Calculated properties

Q: What does r2SCAN+rVV10 give for melt-quenched amorphous S₄₈Ge₃₂Te₂₀ (remark: a learned potential made the glass)?
A: The mass per unit volume is 3.65 g/cm^3.

Task: estimate the r2SCAN result for BaRu2Ge2 (Fddd).
Answer: resistivity ρ at 300 K 71.0 uOhm cm

Task: estimate the r2SCAN result for RhRu₆ (R3̄m).
Answer: average volume per atom 13.6 Å³ per atom

Q: What does r2SCAN give for iron incorporated on the titanium sublattice (Fe_Ti) in Ti₃NbN₄ (Pm3̄m) (sublattice concentration 1/12) (remark: doubtful)?
A: The total magnetic moment per cell is 3.429 μB.

Q: What does r2SCAN give for LiRhCu₆ (P6̄m2)?
A: The Rh 4d projected DOS at the Fermi level (states/eV per Rh atom) is 0.87 and the Cu 3d projected DOS at the Fermi level (states/eV per Cu atom) is 0.17.

Q: What does PBEsol give for TaAu₃Zn₂ (P4/mmm)?
A: The formation energy from the elements is -0.19 eV atom⁻¹.

Q: What does r2SCAN give for zinc-blende aluminum phosphide (F4̄3m)?
A: The minimum Al–P interatomic distance is 2.37 Å.

Task: estimate the r2SCAN result for CaNiGeSi (Cmcm).
Answer: zz component of the Ca electric-field-gradient tensor in its principal axis system 1.41 ×10²¹ V/m², quadrupole asymmetry parameter for calcium 0.52, size of the Ca NMR quadrupolar coupling C_Q 1.39 MHz, highest-frequency Ca NQR line 0.290 MHz, zz component of the Ni electric-field-gradient tensor in its principal axis system 1.48 ×10²¹ V/m² and quadrupole asymmetry parameter for nickel 0.75

Task: estimate the r2SCAN result for Bi₃InSe₆ (R3m) (remark: signs depend on the cell's orientation).
Answer: d33 coefficient for second-harmonic generation 17.4 pm/V, d31 coefficient for second-harmonic generation 10.5 pm/V and d22 coefficient for second-harmonic generation -6.91 pm/V

Task: estimate the HSE06 result for antisite sulfur on the phosphorus sublattice (S_P) in CdGa₄P₄S (R3m) (3a site at (0, 0, 0.05)).
Answer: donor level (0/1+) above E_v 2.34 eV and donor level (0/1+) below E_c 0.02 eV

Task: estimate the r2SCAN+rVV10 result for HfTeS₄ (P2/m).
Answer: minimum Hf–S interatomic distance 2.55 Å and minimum Te–S interatomic distance 2.64 Å

Q: What does r2SCAN+SOC give for electron transport in Na₂PdF₄ (P2₁/c) (remark: The undoped crystal's own electrons and holes change the coefficient by 10 μV/K or more up to 10¹⁸ per cm³ at 900 K, and the second set's often at heavier doping and lower temperature too. Those values hang on the gap, and on giving electrons and holes the same relaxation time. r2SCAN usually makes a gap too narrow. HSE06 gives these bands a gap of 3.62 eV; The electrons are so heavy that they may hop rather than move in bands, which the calculation assumes)?
A: The absolute Seebeck coefficient S(T = 900 K) at doping level N = 1e+18 cm⁻³ is -766 μV/K, the absolute Seebeck coefficient S(T = 900 K) at doping level N = 1e+19 cm⁻³ is -667 μV/K, the absolute Seebeck coefficient S(T = 900 K) at doping level N = 1e+20 cm⁻³ is -469 μV/K and the absolute Seebeck coefficient S(T = 900 K) at doping level N = 1e+21 cm⁻³ is -267 μV/K.